DFT results

Formula & Space group & Case & Theory & Remark & Magnetic moment [μB/atom] \\
\hline
Lu$_{4}$Te$_{5}$ & P6$_{3}$/mmc & - & r2SCAN & - & 0.00 \\
Ag$_{2}$Cu$_{2}$O$_{3}$ & I4$_{1}$/amd & - & HSE06 & - & 0.00 \\
Al$_{5}$MoO$_{9}$ & P-3 & - & r2SCAN & - & 0.00 \\
MnB$_{4}$(010) surface & Pnnm & 16.0 Å thin film & PBEsol & doubtful & 0.04 \\